Calculated properties

At the r²SCAN level, Y2Pd3AgSn4 (space group P-4m2, no. 115) shows a n(Sn 5s) per atom summed over filled states of 1.4, a centroid of the occupied Sn 5s PDOS (E_F = 0) of -7.91 eV, a n(Sn 5p) per atom summed over filled states of 2.9 and a centroid of the occupied Sn 5p PDOS (E_F = 0) of -3.12 eV.